First-principles data

Formula  Symmetry  Functional  Result
tetragonal intermetallic V$_2$Al  I4/mmm  GGA-PBEsol  unit cell volume (Z = 2) 82.98 Å³; volume per atom 13.83 Å³
cubic Ag$_2$Se (silver selenide)  I4$_1$32  r²SCAN  conventional cell volume (Z = 16) 1004 Å³
monoclinic Ga$_5$AlP$_4$Sb$_2$  Cm  r²SCAN  volume of the unit cell (24 atoms) 553.0 Å³
monoclinic RbSrVS$_4$ (rubidium strontium vanadium sulfide)  P2$_1$/m  r2SCAN+rVV10  volume of the unit cell 380.0 Å³; number of formula units Z 2
monoclinic Tb$_2$NBr$_3$  C2/m  r2SCAN+rVV10  volume of the unit cell 610.1 Å³; number of atoms in the cell 24
cubic BSb  F$\bar{4}$3m  PBE+D3(BJ)  volume of the unit cell 143.0 Å³; number of atoms in the cell 8; volume per atom 17.88 Å³
monoclinic Ba$_{12}$Lu$_5$Bi$_9$O$_{42}$ (barium lutetium bismuth oxide)  C2/m  r2SCANh  unit cell volume 2130 Å³; number of atoms in the cell 136
tetragonal Zn$_2$TeSe  P$\bar{4}$m2  r2SCAN+D3(BJ)-ATM  conventional cell volume 101.0 Å³; number of formula units Z 1; volume per atom 25.25 Å³
GdCo3B2  P6/mmm  r²SCAN  cell volume (6 atoms) 65.16 Å³
Ba3Si4  P42/mnm  r²SCAN  unit cell volume (Z = 4) 876.4 Å³
hexagonal LaCl$_3$  P6$_3$/m  revPBE+D3  conventional cell volume 212.0 Å³; number of formula units Z 2
tetragonal intermetallic Y$_2$MgGa$_2$  P4/mbm  r²SCAN  conventional cell volume (10 atoms) 233.3 Å³
monoclinic Ta$_4$CN  C2/m  PET-OMat-S (machine-learned potential)  volume of the unit cell 164.7 Å³; number of formula units Z 2
CsMgBiBr6  P312  PET-OMat-S (machine-learned potential)  volume of the unit cell (9 atoms) 377.4 Å³
tetragonal intermetallic CrRh$_6$Au  P4/mmm  r²SCAN  unit cell volume 112.4 Å³; number of formula units Z 1
vacancy-ordered double perovskite Rb$_2$TeCl$_6$  Fm$\bar{3}$m  r2SCAN+rVV10  cell volume V (Z = 4) 1044 Å³